First-principles data

SNF in P-42$_{1}$c, No. 114 | SOGGA11 | median optical transition energy: 8.288 eV
TlHgF$_{3}$ in Pm-3m, No. 221 | GGA-PBEsol | median optical transition energy: 6.739 eV | polycrystalline Poisson's ratio ν (Hill average): 0.416 | polycrystalline P-wave velocity: 3.060 km s⁻¹ | v$_{t}$ (polycrystal): 1.160 km s⁻¹ | Debye temperature derived from elastic moduli: 148.2 K